DFT results

Compound & Symmetry & Method & E$_{vac}$ − E$_{VBM}$ (HSE06) [eV] & HSE06 electron affinity of the most stable surface [eV] \\
\hline
Be$_{2}$PoTe (110) & I$\bar{4}$2d, tetragonal & HSE06, as a correction to r²SCAN+rVV10 & 5.22 & 3.01 \\